Simulation summary

Ge₂IrO₆ (#15) by DFT-r2SCAN -> magnetization M 0.0 Bohr magnetons per atom